Simulation summary

BaCaHf2O6 (barium calcium hafnium oxide) (space group No. 123) by GGA-PBE → cell volume 142.9 Å³, number of formula units Z 1
Cu2In4SbPTe4 (space group No. 21) by LDA → cell volume (24 atoms) 700.3 Å³
TaNb4W5 intermetallic (space group No. 123) by HSE → cell volume 166.6 Å³, number of formula units Z 1
CeCrP2N6 (space group C2/c) by r²SCAN → cell volume 424.4 Å³, number of atoms in the cell 40
HfZrNb2N4 (hafnium zirconium niobium nitride) (space group No. 25) by GGA-PBEsol → cell volume 87.81 Å³, number of formula units Z 1, volume per atom 10.98 Å³
Cd5BeSe4Te2 (space group No. 156) by PET-OMat-S+D3(BJ) (machine-learned potential) → cell volume (12 atoms) 342.8 Å³
CdMg3S2Te2 (space group No. 6) by PET-MAD-S 1.6 (machine-learned potential) → cell volume 226.9 Å³, number of formula units Z 1, volume per atom 28.37 Å³
L10 MgIn by r²SCAN → cell volume 45.36 Å³, number of atoms in the cell 2
HfTiN (hafnium titanium nitride) (space group No. 12) by r²SCAN → cell volume (Z = 4) 167.5 Å³
ordered Ge0.5Si0.5O2 (space group No. 7) by MACE-MPA-0 (machine-learned potential) → cell volume (12 atoms) 196.0 Å³
ordered AlAs0.75Sb0.25 (space group No. 160) by PBE+D3(BJ) → cell volume (hexagonal axes, 24 atoms) 582.5 Å³, volume per atom 24.27 Å³
C15 Laves phase TaV2 by LDA → cell volume (Z = 8) 341.0 Å³
ZrHfSnSe6 (zirconium hafnium tin selenide) (space group No. 156) by BEEF-vdW → cell volume 256.1 Å³, number of atoms in the cell 9
SnSi3C2Ge2 (space group No. 6) by rev-vdW-DF2 → cell volume 130.1 Å³, number of formula units Z 1
rhombohedral Sb2Te3 (space group No. 166) by r²SCAN → cell volume (hexagonal axes, 15 atoms) 513.0 Å³, volume per atom 34.20 Å³
GaTaCGe (space group No. 160) by SevenNet-l3i5 (machine-learned potential) → cell volume (hexagonal axes, 12 atoms) 206.7 Å³, volume per atom 17.23 Å³